MgPbSnTe3 (Imm2) by MACE-MPA-0 (machine-learned potential) => volume of the conventional unit cell 381.1 Å³, number of atoms in the cell 12, volume per atom 31.76 Å³
BCCr4 (P4/mbm) by DFT-PBEsol => volume of the conventional unit cell 213.6 Å³, number of formula units Z 4
Sc2Mn2PbSi (Imma) by DFT-r2SCAN => volume of the conventional unit cell (24 atoms) 470.3 Å³, volume per atom 19.60 Å³
TiVW2 (Cmmm) by DFT-HSE06 => volume of the conventional unit cell (8 atoms) 121.6 Å³